First-principles data

formula & symmetry & system & functional & remark & result \\
\hline
BaSrGa4O8 & Imm2 & at 300 K & r²SCAN & - & lattice contribution to the thermal conductivity 2.3 W m-1 K-1; κ$_L$ (isotopically pure) 2.3 W m-1 K-1; lattice thermal conductivity at a crystallite size of 100 nm 1.8 W m-1 K-1; phononic thermal diffusivity 1.0 mm²/s; isochoric heat capacity Cv 2.19 MJ/(m³ K); heat-capacity-weighted phonon–phonon linewidth in per cent of frequency 2.9 \\
Na$_3$YbF$_7$ & Cm, monoclinic & - & HSE06 & - & calculated E$_{gap}$ 0.11 eV \\
CsAmCl6 & R-3m & - & r2SCAN+rVV10 & - & DOS effective mass m$_d$* of the conduction band 6.0 m0; CB effective density of states at room temperature 3.7e+20 per cm³; energy separation to the next conduction band of the same spin 0.05 eV; hole eff. mass 4.1 m0; hole density-of-states effective mass 8.1 m0; valence-band effective DOS at room temperature 5.8e+20 per cm³ \\
CsYZnSe$_3$ & Cmcm, orthorhombic & - & r2SCAN+rVV10 & - & elastic stiffness C44 10.1 GPa; elastic stiffness C55 24.8 GPa; elastic stiffness C66 17.8 GPa \\
YBiCu2O2S2 & P4mm & - & r²SCAN & - & root mean square atomic displacement (O, ∥ c, 298 K) 0.091 Å; O RMS displacement ⊥ c at 298 K 0.076 Å; root mean square atomic displacement (S, ∥ c, 298 K) 0.093 Å; S RMS displacement ⊥ c at 298 K 0.096 Å \\
TiS2 & R-3m & - & r2SCAN+D4 & - & exfoliation energy 17.5 meV/Å^2 \\
Ca$_4$NiSn$_8$ & Pmm2, orthorhombic & - & r²SCAN & - & ratio of absorption cross-section to particle volume for a small sphere suspended in water at wavelengths of 400 to 700 nm 21 μm²/μm³; ratio of absorption cross-section to particle volume for a small sphere suspended in water at wavelengths of 700 to 1350 nm 3.5 μm²/μm³ \\
Sc$_3$CoSn & P6$_3$/mmc, hexagonal & - & r²SCAN & - & net magnetic moment μ 0.00 μB per atom \\
KCeB$_{12}$ & Fm-3m, cubic & - & r²SCAN & - & shortest B–B bond length 1.68 Å; d$_{NN}$(Ce–B) 3.06 Å; d$_{NN}$(K–B) 3.06 Å \\
TlK2RbBr4 & P2/m & +3.6% biaxial strain in the (001) plane & MACE-MPA-0 (machine-learned potential) & - & average volume per atom 40.3 Å^3/atom \\
corundum (alumina) & - & Si$_{Al}$–Cl$_{O}$ pair & r²SCAN & Cl_O–Si_Al(-2) has rearranged away from the named sites; the host may rearrange around Cl_O–Si_Al(-2); the host may rearrange around Cl_O(-1) & binding energy (> 0 is attractive) for (Cl$_{O}$-Si$_{Al}$)′′ formed from Cl$_{O}$′ + Si$_{Al}$′ 2.38 eV \\
MgPdZnIn & Pmmm, orthorhombic & - & r²SCAN & - & hyperbolic window width 0.00 eV; mean interband ε″ (800–2500 nm) 29 \\